Simulation summary

We ran PET-OMAD-S (machine-learned potential) on orthorhombic lithium bismuthide (Li3Bi) in Immm and found that its cell volume (Z = 2) is 147.1 Å³.

We ran PET-MAD-S 1.6 (machine-learned potential) on orthorhombic Al3AsSb2 in Imm2 and found that its cell volume is 326.4 Å³ and its number of formula units Z is 2.

When monoclinic Ag4AuSn in C2/m is calculated with r2SCAN, the cell volume is 219.9 Å³, the number of formula units Z is 2 and the volume per atom is 18.32 Å³.

When monoclinic GeInO10TiTl3 in P2_1/m is calculated with HSE06, the cell volume is 391.0 Å³ and the number of atoms in the cell is 32.

We ran vdW-DF3-opt1 on triclinic Cd2Mg4Se5Te in P1 and found that its cell volume (Z = 1) is 335.4 Å³.

When rhombohedral GeSc2Te in R-3m is calculated with r2SCAN, the cell volume (hexagonal axes) is 280.7 Å³ and the number of atoms in the cell is 12.

When monoclinic B2Ba2CdO6 in C2/m is calculated with HSE06, the cell volume (Z = 2) is 302.1 Å³.

We ran r2SCAN on Hg3Zn3SeTe5 in P3m1 and found that its cell volume (Z = 1) is 371.8 Å³.